According to r2SCAN, La<sub>2</sub>Rh<sub>3</sub>Si<sub>5</sub> in #72 has a constant-volume heat capacity at 50 K of 54 J/(mol K), a constant-volume heat capacity at 100 K of 132 J/(mol K), a constant-volume heat capacity at 200 K of 204 J/(mol K), a constant-volume heat capacity at 298 K of 227 J/(mol K), a constant-volume heat capacity at 600 K of 243 J/(mol K) and a constant-volume heat capacity at 1000 K of 247 J/(mol K).

At the r2SCAN level, HfPdIn in P-62c shows an E_above_hull of 0.0 meV per atom, a crystal binding energy relative to isolated atoms of 4.90 eV per atom, a N(E<sub>F</sub>) of 0.36 per eV per atom, a bare Sommerfeld coefficient of 2.55 mJ/(mol K²), a volumetric mass density of 11.63 g/cc and a formation energy with SOC of -0.610 eV per atom.

According to r2SCAN+U, Sr<sub>3</sub>CoFe<sub>2</sub>O<sub>9</sub> in #12 has an E_above_hull of 21 meV per atom, a N(E<sub>F</sub>) of 0.08 per eV per atom, a bare Sommerfeld coefficient of 2.7 mJ/(mol K²) and a volumetric mass density of 5.60 g/cc.

At the r2SCAN level, Ba<sub>8</sub>Sr<sub>3</sub> in #12 shows an E_above_hull of 0.0 meV per atom, a crystal binding energy relative to isolated atoms of 2.00 eV per atom, a N(E<sub>F</sub>) of 0.59 per eV per atom, a bare Sommerfeld coefficient of 15.4 mJ/(mol K²) and a volumetric mass density of 3.19 g/cc.

According to r2SCAN, hexagonal dysprosium trihydroxide (Dy(OH)3) has a 50 K vibrational entropy of 7.0 J/(mol K), a 100 K vibrational entropy of 24.5 J/(mol K), a 200 K vibrational entropy of 67.2 J/(mol K), a 298 K vibrational entropy of 105.7 J/(mol K), a 600 K vibrational entropy of 192.5 J/(mol K) and a 1000 K vibrational entropy of 265.3 J/(mol K). Measurements on Dy(OH)3 (amorphous) find a standard entropy of 151 J/(mol K).

According to r2SCAN+U, harmonic, Bi2NiO6 in P42/mnm has a ratio of upper to lower edge of the lowest phonon band gap (r2SCAN+U, 1 if no gap) of 1.32, a zero-point energy (r2SCAN+U) of 61.2 meV per atom and a lattice vibrational entropy at 298 K from r²SCAN+U harmonic phonons of 191.7 J/(mol K).

At the PBEsol+DMFT level, ZrNi<sub>7</sub> in #187 (constrained to the NbNi<sub>7</sub> lattice) shows a Sommerfeld parameter γ of 55.240 mJ/(mol K²).

According to r2SCAN, Fe<sub>2</sub>CoPt in #139 has an E_above_hull of 98 meV per atom, a crystal binding energy relative to isolated atoms of 5.12 eV per atom, a N(E<sub>F</sub>) of 0.63 per eV per atom, a bare Sommerfeld coefficient of 5.96 mJ/(mol K²), a volumetric mass density of 11.79 g/cc and a formation energy with SOC of -0.178 eV per atom.